Computed values

calcite-type aluminum orthoborate was studied in PBE0, where its unit cell volume (hexagonal axes, Z = 6) equals 236.7 Å³. Ti2MnCo in P4/mmm was studied in PBEsol, where its unit cell volume equals 50.24 Å³ and its number of atoms in the cell equals 4.